DFT results

Compound; Space group; Functional; Result
lead(II) chloride (PbCl₂); P4₂/mnm, tetragonal; GGA-PBEsol; volume of the unit cell (6 atoms) 196.2 Å³
VWO₅; Amm2, orthorhombic; CHGNet 0.3.0 (machine-learned potential); "unit cell volume 185.8 Å³; number of formula units Z 2"
Mg₂CdZnSe₄; I-4, tetragonal; r²SCAN; "volume of the unit cell 415.2 Å³; number of formula units Z 2"
Ba₂Cu(PO₄)₂; C2/m, monoclinic; HSE; unit-cell volume (Z = 2) 418.6 Å³
TaNbCN; P63mc; AM05; "unit cell volume 88.19 Å³; number of formula units Z 2; volume per atom 11.02 Å³"
CuHg₂GaS₄; I-4, tetragonal; DFT-LDA; "unit-cell volume 336.4 Å³; number of atoms in the cell 16; volume per atom 21.03 Å³"
Cs₃K₂Sr₂Ta₂O₈F₃; P2₁/c, monoclinic; PBE0; "conventional cell volume 944.8 Å³; number of atoms in the cell 40"
Zn₂InSb₂; Fmm2, orthorhombic; GGA-PBEsol; "unit cell volume 993.6 Å³; number of atoms in the cell 40"